Crystal & Space group & Theory & Remark & Result \\
\hline
Fe2Ni3 & C2/m & MACE-MPA-0 (machine-learned potential) & - & cell volume 113.4 Å³; number of atoms in the cell 10; volume per atom 11.34 Å³ \\
Mg5SiP2 & C2/c & r2SCAN+rVV10 & - & unit cell volume 2766 Å³; number of formula units Z 16 \\
MgHf2Ni4Al & P-31m & DFT (PBEsol) & - & unit cell volume (24 atoms) 345.6 Å³ \\
PtIrAl2 & Fm-3m & DFT-LDA & - & cell volume 217.1 Å³; number of formula units Z 4 \\
La3AsS2 & Immm & r2SCAN meta-GGA & - & unit-cell volume (Z = 2) 324.4 Å³ \\
CsCl-type MnRh & - & optB88-vdW & - & unit cell volume 27.66 Å³; number of atoms in the cell 2 \\
LiCrSe2 & R-3m & r2SCAN meta-GGA & - & unit-cell volume (hexagonal axes) 222.8 Å³; number of formula units Z 3 \\
Th & Im-3m & SevenNet-l3i5 (machine-learned potential) & - & cell volume V (2 atoms) 64.57 Å³; volume per atom 32.29 Å³ \\
LuCoF6 & P42/mcm & PBE+U & - & cell volume V (16 atoms) 187.4 Å³; volume per atom 11.71 Å³ \\
CuPt-ordered InGaAs2 & R3m & MACE-MPA-0 (machine-learned potential) & - & unit cell volume (hexagonal axes) 321.9 Å³; number of formula units Z 3 \\
hexagonal KLiSO4 & - & r2SCAN0 & - & unit cell volume (14 atoms) 193.9 Å³ \\
Mo3MnC2 & Pc & r2SCAN meta-GGA & - & unit-cell volume 144.8 Å³; number of formula units Z 2 \\
ordered AlSe0.5S0.5 & Cm & HSE06+D3 & - & conventional cell volume 204.2 Å³; number of atoms in the cell 8 \\
Ta2Cr3Ru & R-3m & DFT (PBEsol) & - & unit cell volume (hexagonal axes, Z = 3) 249.4 Å³ \\
Y2AlBN4 & Cm & r2SCAN meta-GGA & - & volume of the conventional unit cell 211.3 Å³; number of atoms in the cell 16; volume per atom 13.21 Å³ \\
ordered Ba0.5Sr0.5F2 & P4/mmm & DFT (PBEsol) & - & cell volume V (6 atoms) 105.4 Å³ \\
α-Pt2Si & - & SevenNet-l3i5 (machine-learned potential) & doubtful & conventional cell volume (6 atoms) 94.66 Å³ \\
Fe2Co5Pt3 & P3m1 & PET-OMat-S (machine-learned potential) & - & cell volume 128.0 Å³; number of formula units Z 1 \\
Y2N & R-3m & PET-OMat-S (machine-learned potential) & - & cell volume (hexagonal axes, 9 atoms) 188.2 Å³; volume per atom 20.92 Å³ \\
B2 MnAu & - & DFT (PBE) & - & conventional cell volume 32.71 Å³; number of atoms in the cell 2 \\
VNi12Cu3 & P4/mmm & r2SCAN meta-GGA & - & conventional cell volume (Z = 1) 171.7 Å³ \\
Ta2NbGe2 & P4/mbm & SevenNet-0 (machine-learned potential) & - & unit-cell volume 170.8 Å³; number of atoms in the cell 10 \\
BaMn2O3 & Immm & r2SCAN+U & - & cell volume 170.4 Å³; number of formula units Z 2 \\
ordered Hf0.25Zr0.5Ti0.25Si2 & Cm & DFT (PBE) & - & unit-cell volume 387.3 Å³; number of atoms in the cell 24 \\
Li16Ba3Te11 & R-3m & r2SCAN+rVV10 & - & cell volume V (hexagonal axes) 2434 Å³; number of formula units Z 3; volume per atom 27.05 Å³ \\
ZnHgSe2 & Cm & TPSSh & - & cell volume V 421.0 Å³; number of atoms in the cell 16; volume per atom 26.31 Å³ \\
Cs2BiPO4 & C2 & PET-OMat-S+D3(BJ) (machine-learned potential) & - & cell volume V 361.6 Å³; number of formula units Z 2 \\
half-Heusler LiCdSb & - & r2SCAN meta-GGA & - & volume of the unit cell 264.2 Å³; number of atoms in the cell 12; volume per atom 22.02 Å³ \\
Sr2YSnN3 & P-4m2 & r2SCAN meta-GGA & - & unit cell volume 533.1 Å³; number of atoms in the cell 28 \\
GeS & Cmcm & r2SCAN+rVV10 & - & unit cell volume 191.6 Å³; number of atoms in the cell 8 \\
NaBiSe2 & R-3m & BLYP & - & unit cell volume (hexagonal axes) 350.6 Å³; number of atoms in the cell 12; volume per atom 29.21 Å³ \\
NbMn & R-3m & r2SCAN meta-GGA & - & conventional cell volume (hexagonal axes, 6 atoms) 88.94 Å³ \\